DFT results

1. orthorhombic VRhIr (Cmcm, no. 63): r²SCAN vanadium electric field gradient (Vzz) -0.85 ×10²¹ V/m², EFG asymmetry (V) 0.65, magnitude of e²qQ/h at the V site 1.07 MHz, highest nuclear quadrupole resonance frequency of vanadium 0.220 MHz, rhodium electric field gradient (Vzz) -1.80 ×10²¹ V/m²
2. Lu5In3O (I4/mcm): r²SCAN oxygen electric field gradient (Vzz) 0.40 ×10²¹ V/m², EFG asymmetry (O) 0.00, magnitude of e²qQ/h at the O site 0.250 MHz, highest nuclear quadrupole resonance frequency of oxygen 0.075 MHz
3. Bi2CdRhO6 (R3): r²SCAN cadmium electric field gradient (Vzz) 6.58 ×10²¹ V/m², EFG asymmetry (Cd) 0.00, rhodium electric field gradient (Vzz) 1.02 ×10²¹ V/m², EFG asymmetry (Rh) 0.00
4. tetragonal WCrNi14 (P4/mmm, no. 123): r²SCAN tungsten electric field gradient (Vzz) -1.32 ×10²¹ V/m², EFG asymmetry (W) 0.00, chromium electric field gradient (Vzz) 0.04 ×10²¹ V/m², EFG asymmetry (Cr) 0.00, magnitude of e²qQ/h at the Cr site 0.151 MHz, highest nuclear quadrupole resonance frequency of chromium 0.076 MHz